First-principles data

[PySCF (PBE-D3)] (CH3)2PH bound to a Si homodimer on the (100) face of silicon at an applied strain of −2%: intact-molecule binding energy Eb = 1.65 eV, ΔE‡ for H migration = 0.590 eV, binding energy for dissociative chemisorption = 2.55 eV, energy gain from molecular to dissociative adsorption = 0.900 eV